Task: estimate the DFT-PBEsol result for AlCo5Ni6 in Immm, orthorhombic.
Answer: energy of formation -0.1 eV per atom

Q: What does rev-vdW-DF2 give for sulphur (S) in I222, orthorhombic?
A: The energy of formation is 0.0 eV per atom.
Experiment gives S (monoclinic, P21/c) a formation enthalpy of 0.3 kJ/mol (298 K, relative to rhombic S).

Task: estimate the DFT-PBEsol result for U4Co4GaAl in P4/m.
Answer: energy of formation -0.2 eV per atom

Task: estimate the DFT-r2SCAN result for CoCuHfIn in F-43m, cubic.
Answer: energy of formation -0.2 eV per atom

Q: What does RPA@r2SCAN give for germania (GeO2) in C2/m, monoclinic?
A: The energy of formation is -1.8 eV per atom.
In experiments on GeO2 (phase not stated), the formation enthalpy is -580 kJ/mol (298 K).

Q: What does r2SCAN+U+rVV10 give for BiCrO4 in P2/c, monoclinic?
A: The energy of formation is -1.6 eV per atom.

Q: What does DFT-r2SCAN give for AlMoW3 in C2/m, monoclinic?
A: The energy of formation is 0.0 eV per atom.

Q: What does r2SCAN+rVV10 give for Hg2O3Zn in Pc, monoclinic?
A: The energy of formation is -0.8 eV per atom.

Task: estimate the r2SCAN+SOC result for BrF3PdRb2 in Amm2, orthorhombic.
Answer: energy of formation -2.2 eV per atom

Task: estimate the DFT (LDA) result for IrMo in P4/mmm, tetragonal.
Answer: energy of formation -0.3 eV per atom

Task: estimate the r2SCAN+rVV10 result for Br5K2MgRb in Immm, orthorhombic.
Answer: energy of formation -1.9 eV per atom

Task: estimate the r2SCAN+rVV10 result for Cl6KV in C2/c, monoclinic.
Answer: energy of formation -1.5 eV per atom